DFT results

| formula | space group | method | result | measured |
|---|---|---|---|---|
| Y5BiS4 | C2/m | DFT-r2SCAN | E above hull 68 meV per atom; E<sub>coh</sub> 5.44 eV/atom; electronic density of states at the Fermi level N(E<sub>F</sub>) 0.45 per eV per atom; unrenormalized Sommerfeld coefficient γ<sub>0</sub> 10.6 mJ/(mol K²); mass per unit volume 5.62 g/cm³; heat of formation with spin-orbit effects included -1.964 eV/atom | - |
| Y5Ag2 | C2/c | DFT-r2SCAN | E above hull 45 meV per atom; E<sub>coh</sub> 3.91 eV/atom; electronic density of states at the Fermi level N(E<sub>F</sub>) 0.80 per eV per atom; unrenormalized Sommerfeld coefficient γ<sub>0</sub> 13.16 mJ/(mol K²); mass per unit volume 5.45 g/cm³ | - |
| PtIn6Bi2 | P-62m | r²SCAN+rVV10 | E above hull 73 meV per atom; E<sub>coh</sub> 3.15 eV/atom; electronic density of states at the Fermi level N(E<sub>F</sub>) 0.42 per eV per atom; unrenormalized Sommerfeld coefficient γ<sub>0</sub> 8.91 mJ/(mol K²); mass per unit volume 9.21 g/cm³; heat of formation with spin-orbit effects included -0.125 eV/atom | - |
| intermetallic Ca<sub>11</sub>Pd<sub>4</sub>Ag<sub>9</sub> | Cmmm, orthorhombic | DFT-r2SCAN | E above hull 29 meV per atom; E<sub>coh</sub> 3.12 eV/atom; electronic density of states at the Fermi level N(E<sub>F</sub>) 0.39 per eV per atom; unrenormalized Sommerfeld coefficient γ<sub>0</sub> 22.3 mJ/(mol K²); mass per unit volume 5.34 g/cm³ | - |
| Ti4Pt2Cu3 | P-3m1 | DFT-r2SCAN | E above hull 88 meV per atom; E<sub>coh</sub> 5.10 eV/atom; electronic density of states at the Fermi level N(E<sub>F</sub>) 0.74 per eV per atom; unrenormalized Sommerfeld coefficient γ<sub>0</sub> 15.66 mJ/(mol K²); mass per unit volume 9.53 g/cm³; heat of formation with spin-orbit effects included -0.460 eV/atom | - |
| Ca2Pd5Zn12 | R-3m | DFT-r2SCAN | E above hull 66 meV per atom; E<sub>coh</sub> 2.64 eV/atom; electronic density of states at the Fermi level N(E<sub>F</sub>) 0.37 per eV per atom; unrenormalized Sommerfeld coefficient γ<sub>0</sub> 16.7 mJ/(mol K²); mass per unit volume 7.49 g/cm³ | - |
| intermetallic Ca<sub>2</sub>MgCu | Cmcm, orthorhombic | DFT-r2SCAN | E above hull 73 meV per atom; E<sub>coh</sub> 2.48 eV/atom; electronic density of states at the Fermi level N(E<sub>F</sub>) 0.72 per eV per atom; unrenormalized Sommerfeld coefficient γ<sub>0</sub> 6.76 mJ/(mol K²); mass per unit volume 2.58 g/cm³ | - |
| intermetallic BaSrIn<sub>6</sub> | P-6m2, hexagonal | DFT-r2SCAN | E above hull 101 meV per atom; E<sub>coh</sub> 2.73 eV/atom; electronic density of states at the Fermi level N(E<sub>F</sub>) 0.50 per eV per atom; unrenormalized Sommerfeld coefficient γ<sub>0</sub> 9.52 mJ/(mol K²); mass per unit volume 6.17 g/cm³ | - |
| intermetallic TmAl | Pbcm, orthorhombic | DFT-r2SCAN | E above hull 0.0 meV per atom; electronic density of states at the Fermi level N(E<sub>F</sub>) 0.63 per eV per atom; unrenormalized Sommerfeld coefficient γ<sub>0</sub> 2.98 mJ/(mol K²); mass per unit volume 7.28 g/cm³ | TmAl (phase not stated): density 7.215 g/cm³ (X-ray density) |
| intermetallic LaNb<sub>2</sub>Co<sub>9</sub> | R-3m, rhombohedral | DFT-r2SCAN | E above hull 91 meV per atom; E<sub>coh</sub> 4.91 eV/atom; electronic density of states at the Fermi level N(E<sub>F</sub>) 1.25 per eV per atom; unrenormalized Sommerfeld coefficient γ<sub>0</sub> 35.4 mJ/(mol K²); mass per unit volume 8.68 g/cm³ | - |
| ZrMn3Ni12 | P4/mmm | DFT-r2SCAN | E above hull 28 meV per atom; E<sub>coh</sub> 4.69 eV/atom; electronic density of states at the Fermi level N(E<sub>F</sub>) 0.44 per eV per atom; unrenormalized Sommerfeld coefficient γ<sub>0</sub> 16.5 mJ/(mol K²); mass per unit volume 8.59 g/cm³ | - |
| ScFe6Ge4 | R-3m | DFT-r2SCAN | E above hull 0.0 meV per atom; E<sub>coh</sub> 4.55 eV/atom; electronic density of states at the Fermi level N(E<sub>F</sub>) 0.26 per eV per atom; unrenormalized Sommerfeld coefficient γ<sub>0</sub> 6.8 mJ/(mol K²); mass per unit volume 7.44 g/cm³ | - |
| intermetallic Ti<sub>2</sub>CrPd<sub>9</sub> | P4/mmm, tetragonal | DFT-r2SCAN | E above hull 0.0 meV per atom; E<sub>coh</sub> 4.64 eV/atom; electronic density of states at the Fermi level N(E<sub>F</sub>) 0.65 per eV per atom; unrenormalized Sommerfeld coefficient γ<sub>0</sub> 18.4 mJ/(mol K²); mass per unit volume 10.33 g/cm³ | - |
| lanthanum magnesium palladium germanide LaMgPd<sub>2</sub>Ge<sub>2</sub> | P-3m1, trigonal | DFT-r2SCAN | E above hull 13 meV per atom; E<sub>coh</sub> 4.42 eV/atom; electronic density of states at the Fermi level N(E<sub>F</sub>) 0.50 per eV per atom; unrenormalized Sommerfeld coefficient γ<sub>0</sub> 7.02 mJ/(mol K²); mass per unit volume 7.40 g/cm³ | - |
| intermetallic Sr<sub>2</sub>YPd<sub>4</sub>Sn<sub>3</sub> | P-4m2, tetragonal | DFT-r2SCAN | E above hull 45 meV per atom; E<sub>coh</sub> 4.19 eV/atom; electronic density of states at the Fermi level N(E<sub>F</sub>) 0.46 per eV per atom; unrenormalized Sommerfeld coefficient γ<sub>0</sub> 10.8 mJ/(mol K²); mass per unit volume 7.23 g/cm³; heat of formation with spin-orbit effects included -0.802 eV/atom | - |
| intermetallic Ta<sub>8</sub>WMo<sub>2</sub> | C2/m, monoclinic | DFT-r2SCAN | E above hull 7 meV per atom; E<sub>coh</sub> 7.64 eV/atom; electronic density of states at the Fermi level N(E<sub>F</sub>) 0.82 per eV per atom; unrenormalized Sommerfeld coefficient γ<sub>0</sub> 21.3 mJ/(mol K²); mass per unit volume 15.9 g/cm³; heat of formation with spin-orbit effects included -0.108 eV/atom | - |